W$_{2}$Sc$_{5}$C$_{7}$ [Cmmm]; r2SCAN; incompressibility: 183 GPa
BiIrSb [P2$_{1}$/c]; r2SCAN; incompressibility: 115 GPa
Fe$_{9}$Zr$_{2}$Hf [R$\bar{3}$m]; r2SCAN; incompressibility: 156 GPa
MnNb$_{2}$Hf [Immm]; PBEsol; incompressibility: 179 GPa